La2Ni4InSi3 [P-4m2], -4.5% uniaxial strain along [100] / r2SCAN / c lattice constant: 10.16 Å / theoretical density: 7.024 g/cm3 / mean nearest-neighbour distance: 2.522 Å / shortest bond length from La to its first coordination sphere: 3.073 Å / distance from lanthanum to the furthest atom in its first coordination sphere: 3.648 Å / mean transverse normal strain: 1.570 %
(001)-oriented β-PdZn surface [P4/mmm], Pd termination above Zn and, on the other side, Zn termination above Pd / r2SCAN / avg. surface energy γ<sub>s</sub>: 1.77 J/m² / average of the principal surface stresses (mean of both faces, tension positive): 1.3 N/m
tetragonal La<sub>2</sub>Ni<sub>4</sub>CuGe<sub>3</sub> (lanthanum nickel copper germanide) [P-4m2] / r2SCAN / reflectivity for light of wavelength 450 nm: 40 % / reflectivity for light of wavelength 550 nm: 50 % / reflectivity for light of wavelength 633 nm: 57 % / reflectivity for light of wavelength 650 nm: 56 %
orthorhombic Mg<sub>2</sub>GaSbN<sub>4</sub> [Pmn2<sub>1</sub>], for T = 300 K / r2SCAN / median heat-carrier MFP: 340 nm / median group velocity of heat-carrying phonons: 3.7 km s⁻¹ / median lifetime of heat-carrying phonons: 83 ps
monoclinic BaAl<sub>2</sub>SnS<sub>6</sub> (barium aluminum tin sulfide) [C2/c] / r2SCAN+rVV10 / mean Bader basin volume V<sub>Bader</sub> of Ba: 25.2 Å^3 / mean Bader basin volume V<sub>Bader</sub> of Al: 5.2 Å^3 / mean Bader basin volume V<sub>Bader</sub> of Sn: 16.0 Å^3 / mean Bader basin volume V<sub>Bader</sub> of S: 30.8 Å^3
cubic Ti-Fe-Cu-Al compound TiFeCuAl [F-43m] / r2SCAN+SOC / magnetic anisotropy energy density: -0.13 MJ/m³
tetragonal LaTcSi (lanthanum technetium silicide) [P4/nmm] / r2SCAN / size of the Tc NMR quadrupolar coupling C<sub>Q</sub>: 48.5 MHz / max. NQR freq. (Tc): 8.09 MHz / EFG V<sub>zz</sub> (Si): 0.09 ×10²¹ V/m² / asymmetry parameter η of the Si EFG tensor: 0.00
tetragonal GdOF (gadolinium oxyfluoride) [P4/nmm] / r2SCAN / V/N: 14.0 Å3/atom
rhombohedral ordered Sn<sub>0.25</sub>Ge<sub>0.75</sub> [R-3m], Si-on-Sn substitution (SiSn), site fraction 1/8 / LDA / electronic density of states near the Fermi level (within about 0.4 eV): 0.063 states/eV per atom
orthorhombic CaIn<sub>2</sub>S<sub>4</sub> (calcium indium sulfide) [Cccm], Sn-on-In substitution (SnIn) / DD-RSH-CAM (remark: further charges may be stable) / transition level (+1/−1) above E<sub>v</sub>: 2.64 eV / transition level (+1/−1) below E<sub>c</sub>: 0.95 eV
tetragonal NaInSnSe<sub>4</sub> (sodium indium tin selenide) [I-4] / r2SCAN+rVV10 / E_above_hull: 51 meV atom⁻¹ / E<sub>coh</sub> per atom: 3.30 eV/atom / theoretical density: 4.43 g/cm3 / DFT+SOC formation energy: -0.717 eV/atom
tetragonal ThMnSbN [P4/nmm], temperature: 300 / Boltzmann equation in r2SCAN / mean fractional phonon linewidth ⟨Γ/ω⟩ at T = 300 K from r²SCAN: 0.9 % / relative coherence contribution to the lattice thermal conductivity at 300 K (BTE, r2SCAN): 0.98 %
tetragonal Ti-Pt-Zn-Ga compound TiPt<sub>4</sub>Zn<sub>2</sub>Ga [P4/mmm] / r2SCAN / reflectance dip wavelength: 570 nm / reflectance at the local minimum of the reflection spectrum: 50 %
Pd14ZnAl [P4/mmm] / r2SCAN / L*: 85 / CIELAB a*: 0.00 / b* value: 5 / C*: 5
rhombohedral CuZnSe<sub>2</sub> (copper zinc selenide) [R3m] / r2SCAN / L*: 28 / CIELAB a*: 23 / b* value: -16 / C*: 28
orthorhombic Y<sub>3</sub>AlC<sub>3</sub> (yttrium aluminum carbide) [Pmma], holes / r2SCAN+SOC (remark: The undoped crystal's own electrons and holes change the coefficient by 10 μV/K or more up to 10²¹ per cm³ at 300 K, up to 10²¹ at 600 K and up to 10²¹ at 900 K, and the second set's often at heavier doping and lower temperature too. Those values, of which some even have their sign reversed, hang on the overlap, and on giving electrons and holes the same relaxation time. r2SCAN can close a real gap. HSE06 gives these bands no gap) / S (600 K, doping 1e+20 cm⁻³): 0 uV/K / S (600 K, doping 1e+21 cm⁻³): -4 uV/K
Rb2HgSnTe4 [I-42m] / r2SCAN+SOC (remark: The undoped crystal's own electrons and holes change the coefficient by 10 μV/K or more up to 10¹⁸ per cm³ at 600 K and up to 10¹⁹ at 900 K, and the second set's often at heavier doping and lower temperature too. Those values, of which some even have their sign reversed, hang on the gap, and on giving electrons and holes the same relaxation time. r2SCAN usually makes a gap too narrow. HSE06 gives these bands a gap of 1.00 eV) / thermoelectric power of the undoped crystal parallel to the a axis at 300 K: -539 uV/K / thermoelectric power of the undoped crystal parallel to the a axis at 600 K: -323 uV/K / thermoelectric power of the undoped crystal parallel to the a axis at 900 K: -240 uV/K / Seebeck coefficient S<sub>c</sub> of the undoped material at 300 K: -662 uV/K / Seebeck coefficient S<sub>c</sub> of the undoped material at 600 K: -302 uV/K / Seebeck coefficient S<sub>c</sub> of the undoped material at 900 K: -212 uV/K
Sc3Zn4Ga2 [C2/m] / r2SCAN / C11: 180 GPa / C12: 48.7 GPa / C13: 40.7 GPa / C22: 203 GPa / C23: 46.9 GPa / C33: 166 GPa
monoclinic Ca<sub>2</sub>CrVO<sub>7</sub> (calcium chromium vanadium oxide) [Cm] / HSE06 / electronic part of the relative permittivity (ε<sub>el</sub>): 3.44 / real part of the refractive index: 1.85 / birefringence δ: 0.082 / electronic zero-frequency reflectivity R(0): 0.090 / optical polarizability: 17.2 Å³ per formula unit
orthorhombic Sr-Mg-Cu-Ga compound SrMgCuGa<sub>2</sub> [Imm2] / r2SCAN / bulk modulus: 56 GPa
orthorhombic Sr<sub>3</sub>Cu<sub>4</sub>Ge<sub>4</sub> (strontium copper germanide) [Immm] / r2SCAN / L*: 73 / CIELAB a*: -2 / b* value: 9 / C*: 9
rhombohedral Ba-Pd-Zn compound BaPd<sub>2</sub>Zn [R-3m] / optB88-vdW / electronic density of states near the Fermi level (within about 0.2 eV): 0.389 states/eV per atom / Fermi velocity averaged over the Fermi surface: 6.154 10⁵ m/s
hexagonal Ba<sub>9</sub>Te<sub>2</sub>SeC<sub>9</sub> [P-62m] / SCAN+rVV10 (remark: doubtful: it includes the strain energy of another functional's geometry) / E<sub>form</sub>: -0.63 eV/atom
triclinic C<sub>11</sub>H<sub>7</sub>AuIN [P-1] / r2SCAN+rVV10 / NN H–C separation: 1.08 Å / NN N–C separation: 1.16 Å / nearest-neighbour C–C distance: 1.37 Å / NN Au–C separation: 1.93 Å / NN Au–I separation: 2.56 Å
tetragonal LaIr<sub>2</sub>SnSb (lanthanum iridium tin antimonide) [P4/nmm] / r2SCAN / bulk modulus: 143 GPa
monoclinic Na<sub>3</sub>Hg<sub>2</sub>IrO<sub>6</sub> (sodium mercury iridium oxide) [C2/m] / r2SCAN / DOS(E<sub>F</sub>) (with SOC): 0.06 per eV per atom
a-Si–Y–O–N (29.3 at.% Si, 9.8 at.% Y, 36.6 at.% O and 24.4 at.% N) / r2SCAN+rVV10 (remark: a learned potential made the glass) / c<sub>v</sub> (harmonic, 500 K): 0.767 J/g·K / c<sub>v</sub> (harmonic, 600 K): 0.814 J/g·K
Fr2Zn5(HPO4)6·4H2O [P-1] / r2SCAN / E_above_hull: 0.0 meV atom⁻¹ / theoretical density: 3.49 g/cm3 / DFT+SOC formation energy: -1.805 eV/atom
orthorhombic In<sub>2</sub>IrO<sub>6</sub> (indium iridium oxide) [Pnnm] / r2SCAN / hole eff. mass (b direction): 6.4 m_e / a-axis hole mass m<sub>h</sub>,a: 7.7 m_e / m*<sub>h</sub>,∥c: 9.1 m_e
Li8SnO6 [R-3] / r2SCAN / Froehlich coupling parameter of the electron polaron: 2.48 / electron polaron binding energy E<sub>p</sub>: 200 meV / m*<sub>pol</sub> (electron): 1.0 m_e / ⟨ħω_LO⟩: 78 meV
orthorhombic Ag<sub>2</sub>Te<sub>2</sub>O<sub>5</sub> [Ima2] / r2SCAN+rVV10 / band gap pressure coefficient: -15.0 meV/GPa / computed derivative of the band gap with respect to ln V: 0.71 eV / inverse volume compressibility: 47.1 GPa
AgH3NBr [P21/m], (010) surface, 5.9 Å film / HSE06 / γ<sub>surf</sub>: 0.07 J/m²